{"formula": "Nb2Co2GaBi", "sg": "I-42d", "xc": "r²SCAN", "vibrational entropy at 50 K [J/(mol K)]": 12.6, "vibrational entropy at 100 K [J/(mol K)]": 51.0, "vibrational entropy at 200 K [J/(mol K)]": 125.4, "vibrational entropy at 298 K [J/(mol K)]": 178.8, "vibrational entropy at 600 K [J/(mol K)]": 279.0, "vibrational entropy at 1000 K [J/(mol K)]": 354.6}
{"formula": "trigonal ordered CrSe1.5S0.5", "sg": "P3m1", "xc": "r²SCAN+rVV10", "vibrational entropy at 50 K [J/(mol K)]": 6.9, "vibrational entropy at 100 K [J/(mol K)]": 25.5, "vibrational entropy at 200 K [J/(mol K)]": 60.6, "vibrational entropy at 298 K [J/(mol K)]": 86.7, "vibrational entropy at 600 K [J/(mol K)]": 136.2, "vibrational entropy at 1000 K [J/(mol K)]": 174.0}
{"formula": "TaW3", "sg": "P2/m", "xc": "r²SCAN", "vibrational entropy at 50 K [J/(mol K)]": 8.4, "vibrational entropy at 100 K [J/(mol K)]": 39.2, "vibrational entropy at 200 K [J/(mol K)]": 93.2, "vibrational entropy at 298 K [J/(mol K)]": 130.0, "vibrational entropy at 600 K [J/(mol K)]": 198.0, "vibrational entropy at 1000 K [J/(mol K)]": 248.4}
{"formula": "cubic Cs2Sr2(CO3)3", "sg": "I213", "xc": "r²SCAN", "vibrational entropy at 50 K [J/(mol K)]": 62, "vibrational entropy at 100 K [J/(mol K)]": 163, "vibrational entropy at 200 K [J/(mol K)]": 310, "vibrational entropy at 298 K [J/(mol K)]": 411, "vibrational entropy at 600 K [J/(mol K)]": 626, "vibrational entropy at 1000 K [J/(mol K)]": 808}
{"formula": "cubic manganese gallate (MnGa2O4)", "sg": "Fd-3m", "xc": "r²SCAN+U", "vibrational entropy at 50 K [J/(mol K)]": 4.9, "vibrational entropy at 100 K [J/(mol K)]": 24.5, "vibrational entropy at 200 K [J/(mol K)]": 77.0, "vibrational entropy at 298 K [J/(mol K)]": 124.6, "vibrational entropy at 600 K [J/(mol K)]": 229.6, "vibrational entropy at 1000 K [J/(mol K)]": 314.3}
{"formula": "hexagonal Sc3AsTe3", "sg": "P63/m", "xc": "r²SCAN+rVV10", "vibrational entropy at 50 K [J/(mol K)]": 31.5, "vibrational entropy at 100 K [J/(mol K)]": 94.5, "vibrational entropy at 200 K [J/(mol K)]": 192.5, "vibrational entropy at 298 K [J/(mol K)]": 256.9, "vibrational entropy at 600 K [J/(mol K)]": 375.9, "vibrational entropy at 1000 K [J/(mol K)]": 464.1}
{"formula": "triclinic tetratitanium heptoxide (Ti4O7)", "sg": "P1", "xc": "r²SCAN+U", "vibrational entropy at 50 K [J/(mol K)]": 6, "vibrational entropy at 100 K [J/(mol K)]": 30, "vibrational entropy at 200 K [J/(mol K)]": 106, "vibrational entropy at 298 K [J/(mol K)]": 178, "vibrational entropy at 600 K [J/(mol K)]": 342, "vibrational entropy at 1000 K [J/(mol K)]": 475, "measured": "Ti4O7 (P-1): standard entropy = 47.5 cal/(mol K) (298.15 K, emf)"}
{"formula": "monoclinic vanadium(IV) carbonate (V(CO3)2)", "sg": "P21/c", "xc": "r²SCAN+U", "vibrational entropy at 50 K [J/(mol K)]": 8.1, "vibrational entropy at 100 K [J/(mol K)]": 30.6, "vibrational entropy at 200 K [J/(mol K)]": 81.9, "vibrational entropy at 298 K [J/(mol K)]": 127.8, "vibrational entropy at 600 K [J/(mol K)]": 237.6, "vibrational entropy at 1000 K [J/(mol K)]": 336.6}
{"formula": "monoclinic Cu2HfTe3", "sg": "C2/m", "xc": "r²SCAN", "vibrational entropy at 50 K [J/(mol K)]": 37.2, "vibrational entropy at 100 K [J/(mol K)]": 101.4, "vibrational entropy at 200 K [J/(mol K)]": 191.4, "vibrational entropy at 298 K [J/(mol K)]": 248.4, "vibrational entropy at 600 K [J/(mol K)]": 351.0, "vibrational entropy at 1000 K [J/(mol K)]": 427.2}
{"formula": "LaYSe3", "sg": "Pnma", "xc": "r²SCAN+rVV10", "vibrational entropy at 50 K [J/(mol K)]": 22.0, "vibrational entropy at 100 K [J/(mol K)]": 71.5, "vibrational entropy at 200 K [J/(mol K)]": 145.0, "vibrational entropy at 298 K [J/(mol K)]": 192.0, "vibrational entropy at 600 K [J/(mol K)]": 277.5, "vibrational entropy at 1000 K [J/(mol K)]": 341.0}
{"formula": "tetragonal TmCrO4", "sg": "I4122", "xc": "r²SCAN+U", "vibrational entropy at 50 K [J/(mol K)]": 7.8, "vibrational entropy at 100 K [J/(mol K)]": 31.8, "vibrational entropy at 200 K [J/(mol K)]": 81.6, "vibrational entropy at 298 K [J/(mol K)]": 123.0, "vibrational entropy at 600 K [J/(mol K)]": 210.6, "vibrational entropy at 1000 K [J/(mol K)]": 282.6}
{"formula": "cotunnite (PbCl2)", "sg": "Pnma", "xc": "r²SCAN+rVV10", "vibrational entropy at 50 K [J/(mol K)]": 25.5, "vibrational entropy at 100 K [J/(mol K)]": 58.2, "vibrational entropy at 200 K [J/(mol K)]": 102.9, "vibrational entropy at 298 K [J/(mol K)]": 131.4, "vibrational entropy at 600 K [J/(mol K)]": 182.7, "vibrational entropy at 1000 K [J/(mol K)]": 220.8, "measured": "standard entropy = 32.5 cal/(mol K) (single crystal, 298 K, emf cell measurements)"}
{"formula": "tetragonal ordered Cs2Te0.5Se0.5", "sg": "P4/mmm", "xc": "r²SCAN+rVV10", "vibrational entropy at 50 K [J/(mol K)]": 50.7, "vibrational entropy at 100 K [J/(mol K)]": 95.7, "vibrational entropy at 200 K [J/(mol K)]": 145.8, "vibrational entropy at 298 K [J/(mol K)]": 175.2, "vibrational entropy at 600 K [J/(mol K)]": 227.4, "vibrational entropy at 1000 K [J/(mol K)]": 265.5}
{"formula": "Ag4P2S7", "sg": "C2/c", "xc": "r²SCAN", "vibrational entropy at 50 K [J/(mol K)]": 88, "vibrational entropy at 100 K [J/(mol K)]": 190, "vibrational entropy at 200 K [J/(mol K)]": 344, "vibrational entropy at 298 K [J/(mol K)]": 454, "vibrational entropy at 600 K [J/(mol K)]": 666, "vibrational entropy at 1000 K [J/(mol K)]": 828}
{"formula": "monoclinic AgPd(SO4)2", "sg": "C2/m", "xc": "r²SCAN", "vibrational entropy at 50 K [J/(mol K)]": 30, "vibrational entropy at 100 K [J/(mol K)]": 82, "vibrational entropy at 200 K [J/(mol K)]": 172, "vibrational entropy at 298 K [J/(mol K)]": 245, "vibrational entropy at 600 K [J/(mol K)]": 408, "vibrational entropy at 1000 K [J/(mol K)]": 548}
{"formula": "SrLaCuTe2S", "sg": "Cmcm", "xc": "r²SCAN+rVV10", "vibrational entropy at 50 K [J/(mol K)]": 42.6, "vibrational entropy at 100 K [J/(mol K)]": 108.6, "vibrational entropy at 200 K [J/(mol K)]": 198.0, "vibrational entropy at 298 K [J/(mol K)]": 255.0, "vibrational entropy at 600 K [J/(mol K)]": 358.2, "vibrational entropy at 1000 K [J/(mol K)]": 433.8}
{"formula": "Cu3PSe3S", "sg": "Cm", "xc": "r²SCAN", "vibrational entropy at 50 K [J/(mol K)]": 36.0, "vibrational entropy at 100 K [J/(mol K)]": 100.0, "vibrational entropy at 200 K [J/(mol K)]": 203.2, "vibrational entropy at 298 K [J/(mol K)]": 274.4, "vibrational entropy at 600 K [J/(mol K)]": 408.0, "vibrational entropy at 1000 K [J/(mol K)]": 508.8}
{"formula": "NiGaV3Se8", "sg": "R3m", "xc": "r²SCAN", "vibrational entropy at 50 K [J/(mol K)]": 44, "vibrational entropy at 100 K [J/(mol K)]": 147, "vibrational entropy at 200 K [J/(mol K)]": 318, "vibrational entropy at 298 K [J/(mol K)]": 437, "vibrational entropy at 600 K [J/(mol K)]": 655, "vibrational entropy at 1000 K [J/(mol K)]": 820}
{"formula": "1:2 ordered perovskite barium nickel niobate (Ba3NiNb2O9)", "xc": "r²SCAN+U", "vibrational entropy at 50 K [J/(mol K)]": 24, "vibrational entropy at 100 K [J/(mol K)]": 93, "vibrational entropy at 200 K [J/(mol K)]": 232, "vibrational entropy at 298 K [J/(mol K)]": 344, "vibrational entropy at 600 K [J/(mol K)]": 576, "vibrational entropy at 1000 K [J/(mol K)]": 760}
{"formula": "cubic rubidium fluoride (RbF)", "sg": "Pm-3m", "xc": "r²SCAN", "vibrational entropy at 50 K [J/(mol K)]": 11.8, "vibrational entropy at 100 K [J/(mol K)]": 32.0, "vibrational entropy at 200 K [J/(mol K)]": 61.2, "vibrational entropy at 298 K [J/(mol K)]": 80.0, "vibrational entropy at 600 K [J/(mol K)]": 114.2, "vibrational entropy at 1000 K [J/(mol K)]": 139.6, "measured": "RbF (Fm-3m): standard entropy = 72.8 J/(mol K) (298.15 K)"}
{"formula": "příbramite (CuSbSe2)", "sg": "Pnma", "xc": "r²SCAN+rVV10", "vibrational entropy at 50 K [J/(mol K)]": 28.4, "vibrational entropy at 100 K [J/(mol K)]": 69.2, "vibrational entropy at 200 K [J/(mol K)]": 127.6, "vibrational entropy at 298 K [J/(mol K)]": 165.2, "vibrational entropy at 600 K [J/(mol K)]": 233.6, "vibrational entropy at 1000 K [J/(mol K)]": 284.4, "measured": "standard entropy = 173 J/(mol K) (298 K, EMF)"}
{"formula": "rhombohedral ordered Mg0.5Zn0.5Te0.5Se0.5", "sg": "R3m", "xc": "r²SCAN+rVV10", "vibrational entropy at 50 K [J/(mol K)]": 10.8, "vibrational entropy at 100 K [J/(mol K)]": 28.0, "vibrational entropy at 200 K [J/(mol K)]": 55.0, "vibrational entropy at 298 K [J/(mol K)]": 73.2, "vibrational entropy at 600 K [J/(mol K)]": 107.0, "vibrational entropy at 1000 K [J/(mol K)]": 132.2}
{"formula": "orthorhombic Cs7Au5O2", "sg": "Immm", "xc": "r²SCAN", "vibrational entropy at 50 K [J/(mol K)]": 263, "vibrational entropy at 100 K [J/(mol K)]": 458, "vibrational entropy at 200 K [J/(mol K)]": 676, "vibrational entropy at 298 K [J/(mol K)]": 809, "vibrational entropy at 600 K [J/(mol K)]": 1049, "vibrational entropy at 1000 K [J/(mol K)]": 1226}
{"formula": "rhombohedral Cu3PtO6", "sg": "R3", "xc": "r²SCAN", "vibrational entropy at 50 K [J/(mol K)]": 9, "vibrational entropy at 100 K [J/(mol K)]": 38, "vibrational entropy at 200 K [J/(mol K)]": 113, "vibrational entropy at 298 K [J/(mol K)]": 182, "vibrational entropy at 600 K [J/(mol K)]": 333, "vibrational entropy at 1000 K [J/(mol K)]": 455}
{"formula": "rhombohedral FeAuF6", "sg": "R-3", "xc": "r²SCAN+U", "vibrational entropy at 50 K [J/(mol K)]": 17.6, "vibrational entropy at 100 K [J/(mol K)]": 59.2, "vibrational entropy at 200 K [J/(mol K)]": 140.8, "vibrational entropy at 298 K [J/(mol K)]": 204.0, "vibrational entropy at 600 K [J/(mol K)]": 332.0, "vibrational entropy at 1000 K [J/(mol K)]": 431.2}
{"formula": "trigonal Mg4V2O9", "sg": "P-3c1", "xc": "r²SCAN", "vibrational entropy at 50 K [J/(mol K)]": 8, "vibrational entropy at 100 K [J/(mol K)]": 38, "vibrational entropy at 200 K [J/(mol K)]": 134, "vibrational entropy at 298 K [J/(mol K)]": 228, "vibrational entropy at 600 K [J/(mol K)]": 447, "vibrational entropy at 1000 K [J/(mol K)]": 627}
{"formula": "trigonal BiPdSbO6", "sg": "P312", "xc": "r²SCAN", "vibrational entropy at 50 K [J/(mol K)]": 16.2, "vibrational entropy at 100 K [J/(mol K)]": 50.4, "vibrational entropy at 200 K [J/(mol K)]": 120.6, "vibrational entropy at 298 K [J/(mol K)]": 181.8, "vibrational entropy at 600 K [J/(mol K)]": 315.9, "vibrational entropy at 1000 K [J/(mol K)]": 424.8}
{"formula": "hexagonal BaSb", "sg": "P-6m2", "xc": "r²SCAN+rVV10", "vibrational entropy at 50 K [J/(mol K)]": 20.0, "vibrational entropy at 100 K [J/(mol K)]": 46.4, "vibrational entropy at 200 K [J/(mol K)]": 78.4, "vibrational entropy at 298 K [J/(mol K)]": 97.8, "vibrational entropy at 600 K [J/(mol K)]": 132.4, "vibrational entropy at 1000 K [J/(mol K)]": 157.8}
{"formula": "AgCuGa2Se4", "sg": "I-4", "xc": "r²SCAN", "vibrational entropy at 50 K [J/(mol K)]": 48.8, "vibrational entropy at 100 K [J/(mol K)]": 122.4, "vibrational entropy at 200 K [J/(mol K)]": 233.6, "vibrational entropy at 298 K [J/(mol K)]": 308.0, "vibrational entropy at 600 K [J/(mol K)]": 443.2, "vibrational entropy at 1000 K [J/(mol K)]": 544.8}
{"formula": "orthorhombic ordered Ba0.5Ca0.5Ga2O4", "sg": "Imm2", "xc": "r²SCAN", "vibrational entropy at 50 K [J/(mol K)]": 12.6, "vibrational entropy at 100 K [J/(mol K)]": 43.4, "vibrational entropy at 200 K [J/(mol K)]": 102.9, "vibrational entropy at 298 K [J/(mol K)]": 151.9, "vibrational entropy at 600 K [J/(mol K)]": 256.9, "vibrational entropy at 1000 K [J/(mol K)]": 341.6}
{"formula": "AlMoO3", "sg": "P21/m", "xc": "r²SCAN+U", "vibrational entropy at 50 K [J/(mol K)]": 3.0, "vibrational entropy at 100 K [J/(mol K)]": 14.0, "vibrational entropy at 200 K [J/(mol K)]": 44.5, "vibrational entropy at 298 K [J/(mol K)]": 75.0, "vibrational entropy at 600 K [J/(mol K)]": 146.0, "vibrational entropy at 1000 K [J/(mol K)]": 206.0}
{"formula": "rhombohedral Ac6OsO12", "sg": "R-3", "xc": "r²SCAN", "vibrational entropy at 50 K [J/(mol K)]": 57, "vibrational entropy at 100 K [J/(mol K)]": 162, "vibrational entropy at 200 K [J/(mol K)]": 353, "vibrational entropy at 298 K [J/(mol K)]": 504, "vibrational entropy at 600 K [J/(mol K)]": 804, "vibrational entropy at 1000 K [J/(mol K)]": 1039}